First-principles data

| formula | space group | system | theory | remark | result |
|---|---|---|---|---|---|
| Ni$_{4}$PdAlP | P4/mmm | (101) surface, Pd termination above Ni | DFT (r2SCAN) | - | work function 4.27 eV |
| GaCl | C2/m | nanosheet, 3 ML | HSE06+D3 | - | surface ionization energy 5.09 eV |
| YHfCo$_{2}$Zn | Imm2 | - | DFT (r2SCAN) | - | log moment slope with log volume 2.86; hydrostatic bulk modulus 116 GPa |
| La$_{4}$Ni$_{3}$Au | Pmm2 | - | DFT (r2SCAN) | - | electrons per atom (filled shells, Au 5d) 9.5; band centre from the Fermi level (filled shells, Au 5d) -5.30 eV |
| P6/mmm YSi2(10-10) on C2/m Gd3BiO3(100) | - | - | r2SCAN+rVV10 with HSE06 band edges | this method failed a lab check: a barrier's change between two metals on one substrate; 4f levels left out | electron barrier 0.88 eV; hole barrier -0.26 eV |
| CaYAuTe$_{3}$ | P2$_{1}$/m | - | r2SCAN and r2SCAN+rVV10 | - | electronic permittivity 9.73; ionic permittivity 9.62; refractive index 3.12; birefringence 0.303; reflectance below the gap 0.265; electronic polarisability 31.2 Å³ per formula unit |
| beta1-Cu3Al | Fm-3m | - | r2SCAN with the coupling to phonons | - | Sommerfeld coefficient γ in r2SCAN, with any correction for spin-orbit coupling 3.13 mJ/(mol K²) |
| Sb$_{2}$P$_{5}$O$_{16}$ | Pc | 121Sb Mössbauer effect | DFT (r2SCAN) | - | mean isomer shift against InSb -5.86 mm/s |